r2SCAN meta-GGA run on Zn5Ni4Nb (No. 123) finished: incompressibility = 167 GPa
r2SCAN+DMFT at 600 K with a fixed double counting run on GaMn2TiC2 (No. 194), double counting: fixed, bands: r2scan, kelvin: 600 finished: relative DMFT spectral weight of the magnetic ions at the poorer gap edge (taken as 0 for no gap or a gap set by a wide band) = 0.00 %
r2SCAN meta-GGA run on YMgCo (C2/m) finished: electric field gradient Vzz at Y = -3.25 ×10²¹ V/m², yttrium electric field gradient (EFG) asymmetry parameter = 0.50, electric field gradient Vzz at Mg = -1.47 ×10²¹ V/m², magnesium electric field gradient (EFG) asymmetry parameter = 0.14, Mg quadrupolar coupling magnitude = 7.06 MHz, highest Mg NQR frequency = 2.11 MHz
GGA-PBEsol run on AlW (No. 123), keeping the TiAl lattice finished: minimum optical phonon frequency ω_min at the Γ point (imaginary modes negative) = 200.4 cm^-1
r2SCAN+U run on spinel Rh2MnO4 (1 0 0) surface, terminated by half a plane of Mn, with 2 O beneath finished: averaged surface energy E_surf = 1.74 J m⁻², occupied surface-state energy relative to the VBM = 0.56 eV, offset of the empty surface band minimum below the bulk CBM = 0.30 eV, mean direction-averaged surface stress (tensile positive) = -0.1 N/m
r2SCAN meta-GGA run on Mo2VTa (No. 123) finished: single-crystal elastic constant C11 = 388 GPa, single-crystal elastic constant C12 = 159 GPa, single-crystal elastic constant C13 = 161 GPa, single-crystal elastic constant C33 = 391 GPa, single-crystal elastic constant C44 = 45.2 GPa, single-crystal elastic constant C66 = 49.1 GPa
r2SCAN meta-GGA run on GaYSr2S5 (No. 36) finished: frequency of the strongest IR mode = 197 cm^-1, integrated intensity of the strongest infrared absorption band = 601 km/mol, sum of infrared (IR) band intensities = 3461 km/mol, wavenumber of the highest-lying longitudinal polar phonon = 406 cm^-1
r2SCAN meta-GGA run on Sc2Au (Pnma) (remark: metallic, and in good metals electrons carry most of the heat) finished: K/μ = 2.51, longitudinal acoustic velocity = 4.31 km s⁻¹, transverse elastic wave velocity vt = 2.20 km s⁻¹, average sound velocity = 2.46 km s⁻¹, characteristic Debye temperature Θ = 265 K, glass limit of κ_lat = 0.63 W m-1 K-1
r2SCAN meta-GGA run on Cu5LaSi (No. 140) finished: net spin moment = 0.0 μB/atom
HSE06 hybrid DFT run on Li2CeS3 (C2/m) finished: theoretical band gap = 2.3 eV
WC run on PbCaSe2 (No. 123) finished: theoretical direct gap Eg,dir = 0.691 eV
PET-OMat-S (machine-learned potential) run on IrNiGe2 (Pmc21) finished: minimum optical phonon frequency ω_min at the Γ point (imaginary modes negative) = 86.76 cm^-1